Computed values

| crystal | symmetry | theory | spread of the superconducting gap over the Fermi surface in r2SCAN [%] | coherence length without defects in r2SCAN [nm] | London penetration depth without defects in r2SCAN [nm] | product of λ and the phonons' mean square energy in r2SCAN [meV²] | logarithmic mean energy of the phonons that couple [meV] |
|---|---|---|---|---|---|---|---|
| hexagonal NbSn2 | P6_222, hexagonal | r2SCAN | 22 | 44 | 95 | 209 | 15.8 |